Calculations on Cu3Se8 [R-3] with r²SCAN yield a reflectance at 633 nm of 21 %, a plasmonic quality −ε1/ε2 at 633 nm of 0.00 and a contrast of the reflectance between polarisations at 633 nm of 9 points.